2H-MoSe2 (#194), Se-on-Mo antisite defect (Se_{Mo}), at the chemical potential limit most favorable to the defect | r²SCAN+rVV10 with HSE06 band edges (remark: further charges may be stable) | defect formation energy at mid-gap: 2.98 eV